Within r²SCAN+D4, Bi$_2$Sb$_4$SeTe$_8$ (P3m1) (remark: doubtful: it includes the strain energy of another functional's geometry) is found to have a formation energy per atom of -0.18 eV/atom.

Within DFT-r2SCAN, Sc$_2$TiSi (Pbcm) is found to have a formation energy per atom of -0.54 eV/atom.

Gd$_2$WO$_6$ (P2$_1$2$_1$2$_1$) was studied in r²SCAN+U, where its formation energy per atom equals -3.24 eV/atom. As measured, Gd2WO6 (C2/c) has a formation enthalpy of -2824 kJ/mol.

Within r²SCAN+U, KHgCrF$_6$ (P$\bar{3}$1c) is found to have a formation energy per atom of -2.60 eV/atom.

Within DFT-HSE06, Hf$_4$Ti$_2$Si$_3$Ge (Cm) is found to have a formation energy per atom of -0.71 eV/atom.

Within DFT-r2SCAN, Ca$_3$Ni$_4$B$_4$N$_3$ (I4/mmm) is found to have a formation energy per atom of -0.88 eV/atom.

Within DFT-r2SCAN, SrMoCoP$_2$ (I$\bar{4}$m2) is found to have a formation energy per atom of -0.77 eV/atom.

Within DFT-PBEsol, Cd$_2$LuSbO$_6$ (C2/m) is found to have a formation energy per atom of -1.92 eV/atom.

Within DFT-r2SCAN, BaBiSbO$_6$ (P$\bar{3}$1c) is found to have a formation energy per atom of -1.78 eV/atom.

CdIn$_2$Te$_2$Se$_2$ (P1) was studied in r²SCAN+rVV10, where its formation energy per atom equals -0.58 eV/atom.

SrPb$_4$Se$_5$ (Immm) was studied in DFT (LDA) (remark: doubtful: it includes the strain energy of another functional's geometry), where its formation energy per atom equals -0.83 eV/atom.

Ba$_4$Sb$_2$SiSe$_{11}$ (Cmc2$_1$) was studied in r²SCAN+rVV10, where its formation energy per atom equals -1.32 eV/atom.